{"compound": "RbAgSb₂Te₄", "space_group": "R3̄m, #166", "method": "r2SCAN+rVV10", "conventional cell volume (hexagonal axes, Z = 3) [Å³]": 774.0}